Calculated properties

Within PET-OMat-S (machine-learned potential), the Mg-Y-Pd compound MgYPd [Pnma] is found to have a cell volume (12 atoms) of 262.4 Å³. Li3Al2H8(BH4) [Cmc2_1] was studied in r²SCAN, where its cell volume equals 909.4 Å³ and its number of formula units Z equals 4.